First-principles data

cubic VFe2Zn in Fm-3m / r2SCAN / heat of formation 0.03 eV per atom
rhombohedral nickel carbide / SevenNet-l3i5 (machine-learned potential) / heat of formation 0.00 eV per atom [expt.: Ni3C (hexagonal, R-3c): formation enthalpy = 36 kJ/mol (298 K)]